{"formula": "BaCaMgSbP", "sg": "Cmc21", "case": "O at the Sb position (OSb), growth conditions giving the lowest defect formation energy", "xc": "r2SCAN+rVV10 with HSE06 band edges", "defect formation energy E^f for a mid-gap Fermi level [eV]": 2.26}
{"formula": "CdSbP", "sg": "C2", "case": "Si at the P position (SiP), growth conditions giving the lowest defect formation energy", "xc": "r2SCAN+rVV10 with HSE06 band edges", "defect formation energy E^f for a mid-gap Fermi level [eV]": 1.34}
{"formula": "NdEr3S6", "sg": "P21/m", "case": "Er-on-Nd antisite defect (ErNd), growth conditions giving the lowest defect formation energy", "xc": "r2SCAN with HSE06 band edges", "defect formation energy E^f for a mid-gap Fermi level [eV]": 0.27}
{"formula": "β-Y2Si2O7", "sg": "C2/m", "case": "N on O's site, site 2c at 0 0 0.5, in the growth that favours it most", "xc": "r2SCAN with HSE06 band edges", "defect formation energy E^f for a mid-gap Fermi level [eV]": 1.71}
{"formula": "gamma-TeO2", "sg": "P212121", "case": "interstitial Te, in the growth that favours it most", "xc": "r2SCAN with HSE06 band edges", "defect formation energy E^f for a mid-gap Fermi level [eV]": 2.63}
{"formula": "α-cuprous aluminum tetrachloride", "case": "Cu interstitial (Cu_i), growth conditions giving the lowest defect formation energy", "xc": "r2SCAN with HSE06 band edges", "defect formation energy E^f for a mid-gap Fermi level [eV]": 2.03}
{"formula": "Al2Te5", "sg": "C2/m", "case": "Br at the Te position (BrTe), 4i, frac. coords. 0.41 0 0.12, growth conditions minimizing the defect's E_form", "xc": "r2SCAN+rVV10 with HSE06 band edges", "remark": "further charges may be stable", "defect formation energy E^f for a mid-gap Fermi level [eV]": 0.59}
{"formula": "Ba3P2Se8", "sg": "P21/c", "case": "Na at the Ba position (NaBa), site 4e, (x, y, z) = (0.42, 0.52, 0.33), μ limit with the lowest defect E_form", "xc": "r2SCAN+rVV10 with HSE06 band edges", "defect formation energy E^f for a mid-gap Fermi level [eV]": 0.26}